Calculated properties

We ran revPBE+D3(BJ) on TlAsI4 in Cmmm and found that its unit cell volume is 496.5 Å³, its number of atoms in the cell is 12 and its volume per atom is 41.38 Å³.